r2SCAN run on CsSrF3 (Pm-3m) finished: average atomic basin volume of cesium from Bader analysis = 37.1 Å³, average atomic basin volume of strontium from Bader analysis = 16.4 Å³, average atomic basin volume of fluorine from Bader analysis = 18.2 Å³
r2SCAN run on Bi2MgMnS4Br2 (C2/m, monoclinic) finished: average atomic basin volume of bismuth from Bader analysis = 23.1 Å³, average atomic basin volume of magnesium from Bader analysis = 5.9 Å³, average atomic basin volume of manganese from Bader analysis = 12.0 Å³, average atomic basin volume of sulfur from Bader analysis = 26.6 Å³, average atomic basin volume of bromine from Bader analysis = 34.4 Å³